Simulation summary

r2SCAN meta-GGA gives LaLuAl2O6 (space group P4/mmm) a unit cell volume (10 atoms) of 103.1 Å³. r2SCAN meta-GGA predicts that Na2TcFCl5 (space group I4mm) has a unit cell volume of 400.4 Å³ and a number of atoms in the cell of 18.